Formula, Symmetry, System, Theory, Remark, E_surf [J/m2]
(101) ScRh2Sn2 surface, "Pmmn, no. 59", -, r²SCAN, -, 1.2
Gd3CI3, P21/m, "(001) surface, ending in 2 I over Gd", r2SCAN+rVV10, -, 0.2
(010) MgCd2S3 surface, "Cmc2_1, no. 36", slab thickness = 3.5 Å, PET-OMAD-S (machine-learned potential), -, 0.4
(011) TaSi surface, "Immm, no. 71", "Si-terminated, with Ta beneath", r²SCAN, -, 2.1
Mn5Co6Si, Immm, (001) surface, r²SCAN, -, 2.3
(100) LaRuGe3 surface, "I4mm, no. 107", slab thickness = 6.6 Å, SG4, doubtful: it includes the strain energy of another functional's geometry, 1.3
SrMn2F6, P-31m, (2-1-12) surface, r2SCAN+U, -, 0.5
(021) Lu2Nb4Ga3C3 surface, "Cmcm, no. 63", -, r²SCAN, -, 2.0